Simulation summary

Compound  Symmetry  Case  Theory  Result
VNbNa2S4  P-6m2  Hf_V, sublattice concentration 1/4  TASK  net spin moment of the cell 7 μB; largest spin moment on one atom 2.262 μB
CdKCl3  Imma  S_Cl (4-fold site), sublattice concentration 1/18  r2SCAN+D3(BJ)-ATM  net spin moment of the cell 1 μB; largest spin moment on one atom 0.690 μB
ThCs2Br5I  I4mm  neutral V_Br (3-fold site), supercell size: 36 atoms  r2SCAN+D3(BJ)-ATM  net spin moment of the cell 1 μB; largest spin moment on one atom 0.363 μB
double perovskite PtCoLa2O6  -  neutral V_La, supercell size: 40 atoms  DFT (PBEsol)  net spin moment of the cell 15 μB; largest spin moment on one atom 2.585 μB
GaAl4P4As  R3m  neutral Ga-on-As antisite, 70-atom cell  DFT-LDA  net spin moment of the cell 0.000 μB; largest spin moment on one atom 0.000 μB
B-type Sc2O3  C2/m  Cd_Sc (site 2 of 3), sublattice concentration 1/18  TASK  net spin moment of the cell 0.991 μB; largest spin moment on one atom 0.206 μB
kesterite-type ZnCu2GeS4  -  Mn_Zn, sublattice concentration 1/5  DFT-LDA  net spin moment of the cell 5 μB; largest spin moment on one atom 3.926 μB
TiSiO4  F-43m  neutral H_i, supercell size: 24 atoms  PBEsol+SOC  net spin moment of the cell 1 μB; largest spin moment on one atom 0.367 μB; largest orbital moment on one atom, in size 0.000 μB